Computed values

Ca$_4$Pt$_2$Au [#166] | r2SCAN meta-GGA | formation energy: -0.85 eV per atom
Na$_2$MgSnSe$_4$ [#82] | r2SCAN meta-GGA | formation energy: -1.06 eV per atom
Rb$_2$KAu$_3$Bi$_2$ [#166] | r2SCAN+D3(BJ) (remark: doubtful: it includes the strain energy of another functional's geometry) | formation energy: -0.41 eV per atom
NaLiMnI$_3$Br [#1] | HSE06 hybrid DFT | formation energy: -1.32 eV per atom
K2PdBi2 [Cmcm] | r2SCAN+rVV10 | formation energy: -0.46 eV per atom
CeCuH$_4$ [#40] | r2SCAN meta-GGA | formation energy: -0.43 eV per atom
SbN$_2$Te$_2$ [#12] | r2SCAN+rVV10 | formation energy: -0.01 eV per atom
ZnLa$_5$S$_8$ [#82] | PET-OMat-S (machine-learned potential) | formation energy: -1.92 eV per atom